Calculated properties

Crystal	Symmetry	System	Theory	Result
tetragonal Cd4MgO5	I-4	T = 300 K	r2SCAN	lattice component of thermal conductivity (κ_l) 7.7 W m-1 K-1; isotopically pure lattice thermal conductivity 7.8 W m-1 K-1; lattice thermal conductivity including grain-boundary scattering (100 nm grains) 4.1 W m-1 K-1; lattice contribution to the thermal diffusivity 3.4 mm²/s; C_V per unit volume 2.24 MJ/(m³ K); mode-heat-capacity-weighted average anharmonic linewidth as a percentage of frequency 1.3
trigonal LaPt8Y3	P3m1	-	r2SCAN	real permittivity ε′ at 633 nm 3.1; dielectric loss factor ε″ at 633 nm wavelength 22
monoclinic FeO7P2Pb	P21/c	T = 600 K	r2SCAN+U	lattice thermal conductivity (κ_l) along [100] 0.81 W m-1 K-1; κ_L along b 1.1 W m-1 K-1; c-axis lattice thermal conductivity 0.77 W m-1 K-1
MgAl2SiN4	Pmn21	-	HSE06	computed smallest valence-to-conduction band separation at the same k-point 5.82 eV